VOF (P21/c) by r2SCAN+U -> nearest neighbours (V–O) 2.01 Å, nearest neighbours (V–F) 2.08 Å
rhombohedral Sr3EuRhO6 (R-3c), temperature: 600 K by DFT (r2SCAN) -> median free path (heat carriers) 11 nm, median speed (heat carriers) 2.8 km/s, median lifetime (heat carriers) 3.5 ps
monoclinic Ta6CuC3S6 (C2/m) by MACE-MPA-0 (machine-learned potential) (remark: without LO-TO splitting) -> top optical phonon 540 cm⁻¹
orthorhombic CoAsS (Pmn21) by DFT (r2SCAN) -> mean Bader basin volume (Co) 10.2 Å³, mean Bader basin volume (As) 16.6 Å³, mean Bader basin volume (S) 17.3 Å³
Mg2ZnO3 (P-3m1) by DFT (r2SCAN) -> rms displacement at 298 K (Mg, c) 0.066 Å, rms displacement at 298 K (Mg, perpendicular to c) 0.065 Å, rms displacement at 298 K (Zn, c) 0.069 Å, rms displacement at 298 K (Zn, perpendicular to c) 0.072 Å, rms displacement at 298 K (O, c) 0.067 Å, rms displacement at 298 K (O, perpendicular to c) 0.067 Å
SrMg2S3 (P-3m1), Ho on Sr's site, in the growth that favours it most by r2SCAN with HSE06 band edges (remark: further charges may be stable) -> formation energy with Fermi level in mid gap -1.03 eV
marcasite-type FeP2 (Pnnm), N(P) center, growth conditions most conducive to defect formation by r2SCAN with HSE06 band edges -> formation energy with Fermi level at valence band top (charge +1) 2.20 eV, formation energy with Fermi level at valence band top (charge 0) 2.90 eV, formation energy with Fermi level at valence band top (charge -2) 6.11 eV
orthorhombic Mn2AuGe2 (Pmma) by DFT (r2SCAN) -> mean Bader charge (Mn) 0.60 e, mean Bader charge (Au) -0.57 e, mean Bader charge (Ge) -0.32 e
monolayer GeS on Bi(01-12) by r2SCAN+rVV10 with HSE06 band edges (remark: this method failed a lab check: a barrier's change between two contacts, against spectra) -> electron barrier 1.104 eV, hole barrier 1.296 eV
CaIrZnAl (Cmc21) by DFT (r2SCAN) -> field gradient Vzz (Ca) -4.02 ×10²¹ V/m², field gradient's asymmetry (Ca) 0.87, quadrupole coupling size (Ca) 3.96 MHz, highest NQR line (Ca) 0.779 MHz, field gradient Vzz (Zn) 5.83 ×10²¹ V/m², field gradient's asymmetry (Zn) 0.55
CuAu-ordered Ga0.5Al0.5N (P-4m2), Mg(Al) center by r2SCAN with HSE06 band edges (remark: further charges may be stable) -> transition level above valence band (0/-1) 0.80 eV, transition level below conduction band (0/-1) 3.37 eV
triclinic PtIr2OsP4Te4 (P1), temperature: 300 by DFT (r2SCAN) -> lattice thermal conductivity along c at 300 K by the Boltzmann equation in r2SCAN 24.87 W/(m K), rise in the lattice thermal conductivity in r2SCAN at 300 K with one isotope of each element 6.5 %
tetragonal W4Mo3Cr (P4/mmm) by DFT (r2SCAN) -> nearest neighbours (W–Cr) 2.66 Å, nearest neighbours (W–Mo) 2.72 Å
CsTiI3 (P63/mmc), -1% biaxial strain in the (10-10) plane by MS-PBEl -> density of states within about 0.2 eV of the Fermi level 0.671 states/eV per atom, spin polarisation near the Fermi level 99.99 %, largest spin moment on one atom 1.548 μB
cubic MnGa4 (Im-3m), at a pressure of 8 GPa by rMS-RPBEl -> volume 16.0 Å³ per atom
rhombohedral BaSrNiGa (R3m) by r2SCAN+rVV10 -> exfoliation energy 37.4 meV/Å², exfoliation energy 148 meV/atom, exfoliation energy from a better stacking 37.7 meV/Å², layer states at Fermi level 1.01 per eV per atom, layer step in vacuum level 0.05 eV
monoclinic MnGa2I6Cl2 (C2/m) by r2SCAN+U+rVV10 -> electron mass (at 5° from the normal to the bc plane) 0.52 m_e, electron mass (along b) 0.68 m_e, electron mass (at 5° from c) 1.8 m_e
tetragonal EuPd2As2 (I4/mmm) by DFT (r2SCAN) -> states at the Fermi level per eV per atom of its element (Eu 5d) 0.31, states at the Fermi level per eV per atom of its element (Eu 4f) 0.78, states at the Fermi level per eV per atom of its element (Pd 4d) 0.29, states at the Fermi level per eV per atom of its element (As 4s) 0.040, states at the Fermi level per eV per atom of its element (As 4p) 0.31
rhombohedral RbTl2UCl6 (R3) by r2SCAN+U -> mean electron mass 1.50 electron masses
2D heterostructure Mo0.25W0.75Te2/WTeSe by r2SCAN+rVV10 with HSE06 band edges (remark: this method failed a lab check: barrier for holes) -> hole barrier from the lower sheet into the upper -0.526 eV
SrMgGe2O6 (C2/c), at 300 K by DFT (r2SCAN) -> frequency below which heat is carried in 100 nm grains (50%) 79 cm-1, frequency below which heat is carried in 100 nm grains (90%) 271 cm-1
AlSb (F-43m), Be on Al's site, in the growth that favours it most by r2SCAN+rVV10 with HSE06 band edges -> formation energy with Fermi level at valence band top (charge 0) 0.80 eV, formation energy with Fermi level at valence band top (charge -1) 0.86 eV
rhombohedral RbNa2UCl6 (R3) by hybrid DFT (HSE06) -> sizes of the largest moments within atomic spheres (U) 2.73 μB
tetragonal Ag2HgSiSe4 (I-42m), (001) face by r2SCAN+rVV10 -> surface energy 0.34 J/m²